First-principles data

Task: estimate the DFT (r2SCAN) result for intermetallic La3Mg2In3 (Immm).
Answer: unit-cell volume (Z = 2) 449.8 Å³

Q: What does PBE+D3(BJ) give for TaW3S6Te2 (P3m1)?
A: The unit cell volume (12 atoms) is 228.6 Å³.

Task: estimate the DFT (PBEsol) result for CoNi3H8 (cobalt nickel hydride) (Pm-3m).
Answer: volume of the unit cell (12 atoms) 63.72 Å³

Q: What does DFT (r2SCAN) give for TcFe2P (I-4)?
A: The volume of the conventional unit cell (Z = 8) is 385.6 Å³.

Task: estimate the MACE-MPA-0 (machine-learned potential) result for W3Li2 (I4/mmm).
Answer: volume of the conventional unit cell (Z = 2) 159.5 Å³ and volume per atom 15.95 Å³

Task: estimate the DFT (PBEsol) result for intermetallic CuPtAl12 (R-3).
Answer: conventional cell volume (hexagonal axes, Z = 3) 649.3 Å³ and volume per atom 15.46 Å³

Q: What does DFT (LDA) give for intermetallic WIr2Ni (I4/mmm)?
A: The volume of the unit cell is 107.1 Å³, the number of atoms in the cell is 8 and the volume per atom is 13.38 Å³.

Task: estimate the DFT (PBEsol) result for intermetallic MoRh2Ni (Amm2).
Answer: cell volume V 209.8 Å³, number of formula units Z 4 and volume per atom 13.12 Å³

Q: What does PET-MAD-S 1.6 (machine-learned potential) give for Cd3ZnSe3Te (Pm)?
A: The conventional cell volume is 229.9 Å³ and the number of formula units Z is 1.

Q: What does PBEsol+SOC give for intermetallic NbAu4 (I4/mmm)?
A: The unit cell volume (10 atoms) is 168.8 Å³ and the volume per atom is 16.88 Å³.

Task: estimate the PET-OMat-S (machine-learned potential) result for MgMnGe (magnesium manganese germanide) (P4/nmm).
Answer: cell volume V (Z = 2) 97.52 Å³

Q: What does MACE-MPA-0 (machine-learned potential) give for VBC (P-6m2)?
A: The cell volume V (Z = 1) is 22.29 Å³.